Calculated properties

With r2SCAN, we obtain for Ag₄Se₂F in Cmcm a shortest Ag–F bond length of 2.56 angstrom and a shortest Ag–Se bond length of 2.58 angstrom. With r2SCAN, we obtain for the (110) facet of ordered Cd₀.₅Zn₀.₅GeP₂ in I4̄ an E_surf of 0.8 J/m^2. With PBEsol, we obtain for CaAuLi in Cm an electronic density of states near the Fermi level (within about 0.4 eV) of 0.488 states/eV per atom. Calculations on amorphous Si82Ca18 oxynitride with 73% N with r2SCAN (remark: a learned potential made the glass) yield a static relative permittivity of 9.296. With r²SCAN+U, we obtain for NiRuTeO₆ in P3̄1c a magnitude of the spin contribution to the nickel magnetic moment in the presence of SOC of 1.72 Bohr magnetons and a magnitude of the spin contribution to the ruthenium magnetic moment in the presence of SOC of 1.11 Bohr magnetons. With r2SCAN, we obtain for TaO(AsO4) in Pnma a size of the As NMR quadrupolar coupling CQ of 10.8 MHz and a highest ν_NQR(As) of 5.80 MHz. With the study of a defect (r²SCAN, along one configuration coordinate), we obtain for Sb substituting for O in Li₂O in Pnma a defect emission linewidth (FWHM) at T = 300 K of 0.70 eV and a Huang-Rhys factor of the defect of 14.3. With r²SCANh, we obtain for LiBeZrAu in F4̄3m a calculated lowest direct band-gap energy E_dir of 1.532 eV.